With SevenNet-l3i5 (machine-learned potential), we obtain for Ba8OS7 in P-3m1, no. 164 a cell volume V (16 atoms) of 509.5 Å³ and a volume per atom of 31.85 Å³.
Calculations on F4InLi in P3, no. 143 with r²SCAN yield a cell volume V (18 atoms) of 221.0 Å³.